1. Bi<sub>2</sub>MgLa [P4/nmm]: Meep, on r2SCAN+rVV10 wire-grid extinction ratio at 248 nm 24.0 dB, wire-grid transmittance at 248 nm 51 %
2. PbLi<sub>2</sub>NaF<sub>8</sub> [P2/m]: r2SCAN shifted to the HSE06 gap onset of direct absorption at 1 per μm 3.63 eV, theoretical onset above band gap 0.01 eV, direct absorption at 589 nm 0.00 per μm